Simulation summary

Task: estimate the PBEsol result for GaScIn2N4 (space group I-4m2).
Answer: conventional cell volume (16 atoms) 183.9 Å³

Task: estimate the r2SCAN+U result for BaNdGaO4 (space group P212121).
Answer: unit cell volume (Z = 4) 414.4 Å³

Task: estimate the r2SCAN result for NaLiMgO2 (sodium lithium magnesium oxide) (space group No. 156).
Answer: cell volume (5 atoms) 54.25 Å³ and volume per atom 10.85 Å³

Q: What does revTPSS give for AuCu3-type TmIn3?
A: The conventional cell volume (4 atoms) is 92.40 Å³ and the volume per atom is 23.10 Å³.

Task: estimate the r2SCAN+rVV10 result for SrSb3Se6 (space group No. 11).
Answer: volume of the conventional unit cell 560.8 Å³, number of atoms in the cell 20 and volume per atom 28.04 Å³

Task: estimate the r2SCAN result for CuAl2O4 spinel.
Answer: cell volume V (56 atoms) 527.5 Å³

Q: What does rigid-ion Morse (force field) give for β-cristobalite SiO2 (space group No. 122) (remark: doubtful)?
A: The volume of the conventional unit cell is 204.1 Å³ and the number of formula units Z is 4.

Q: What does HSEsol give for CaZnGe (calcium zinc germanide) (space group No. 63)?
A: The volume of the unit cell is 255.1 Å³ and the number of atoms in the cell is 12.

Q: What does r2SCAN+SOC give for PdSn2 intermetallic (space group No. 225)?
A: The volume of the unit cell is 272.0 Å³ and the number of formula units Z is 4.

Task: estimate the LDA result for AgCuNiSn intermetallic (space group No. 216).
Answer: unit cell volume (16 atoms) 229.9 Å³

Task: estimate the PBEsol result for ZnSiCS (space group No. 160).
Answer: cell volume (hexagonal axes) 166.4 Å³, number of atoms in the cell 12 and volume per atom 13.86 Å³

Task: estimate the HSE06 result for tetragonal CaTiO3 (space group No. 140).
Answer: unit cell volume 222.9 Å³ and number of formula units Z 4

Q: What does r2SCAN give for ZnBeS2 (zinc beryllium sulfide) (space group No. 122)?
A: The volume of the unit cell is 268.8 Å³ and the number of formula units Z is 4.

Task: estimate the SCAN result for jeppeite (K2Ti6O13) (space group C2/m).
Answer: unit cell volume 529.2 Å³ and number of atoms in the cell 42

Q: What does r2SCAN give for CaGeN2 (space group I-42d)?
A: The cell volume is 211.7 Å³, the number of formula units Z is 4 and the volume per atom is 13.23 Å³.

Q: What does PBEsol give for Sc3Pb intermetallic (space group No. 139)?
A: The unit cell volume is 182.1 Å³, the number of formula units Z is 2 and the volume per atom is 22.76 Å³.

Task: estimate the r2SCAN result for La2Ir3Sn5 (space group Cmc21).
Answer: cell volume V (40 atoms) 892.4 Å³

Task: estimate the PBEsol result for TaNbW2BC (space group P1).
Answer: unit-cell volume (12 atoms) 158.6 Å³

Task: estimate the SCAN result for NiPt intermetallic (space group No. 221).
Answer: unit cell volume (2 atoms) 25.15 Å³

Q: What does optB86b-vdW give for 2H-WS2?
A: The volume of the conventional unit cell is 108.3 Å³ and the number of atoms in the cell is 6.

Task: estimate the PET-MAD-S 1.6 (machine-learned potential) result for ordered Ga0.5Al0.5N (space group No. 156).
Answer: unit-cell volume 87.21 Å³ and number of atoms in the cell 8

Task: estimate the r2SCAN result for Mn2Ru4GaGe (manganese ruthenium gallium germanide) (space group No. 166).
Answer: conventional cell volume (hexagonal axes, Z = 3) 318.2 Å³ and volume per atom 13.26 Å³

Task: estimate the MACE-MPA-0 (machine-learned potential) result for YGaN2 (yttrium gallium nitride) (space group No. 156).
Answer: unit-cell volume (Z = 1) 61.35 Å³ and volume per atom 15.34 Å³

Q: What does r2SCAN give for Rh3Pt2Ga2 intermetallic (space group No. 72)?
A: The cell volume is 409.6 Å³ and the number of formula units Z is 4.

Task: estimate the r2SCAN+D3(BJ) result for Hf2TiS6 (hafnium titanium sulfide) (space group No. 12).
Answer: unit cell volume (Z = 2) 381.4 Å³

Q: What does BEEF-vdW give for BaAg4La intermetallic (space group No. 216)?
A: The unit cell volume is 625.0 Å³, the number of formula units Z is 4 and the volume per atom is 26.04 Å³.

Q: What does r2SCAN give for MgHfZn2 intermetallic (space group No. 25)?
A: The cell volume (80 atoms) is 1437 Å³ and the volume per atom is 17.96 Å³.

Task: estimate the r2SCAN result for Y2Pt3Ge (yttrium platinum germanide) (space group No. 166).
Answer: cell volume V (hexagonal axes, 18 atoms) 332.3 Å³ and volume per atom 18.46 Å³

Task: estimate the SevenNet-l3i5 (machine-learned potential) result for InCoO3 (space group Pm-3m).
Answer: unit-cell volume 51.05 Å³ and number of atoms in the cell 5

Q: What does r2SCAN+SOC give for Mg6Tl2N (magnesium thallium nitride) (space group No. 225)?
A: The unit-cell volume (Z = 4) is 684.5 Å³.

Q: What does r2SCAN+rVV10 give for CdPo (space group No. 216)?
A: The volume of the unit cell (Z = 4) is 301.6 Å³.

Task: estimate the PET-OMAD-S (machine-learned potential) result for PbZnS2 (lead zinc sulfide) (space group No. 166).
Answer: cell volume V (hexagonal axes, Z = 3) 243.4 Å³